First-principles data

ScAgP2Se6 (P-31c); r2SCAN with spin–orbit coupling; undoped Seebeck coefficient α at 900 K (scattering rate ∝ DOS): -195 μV/K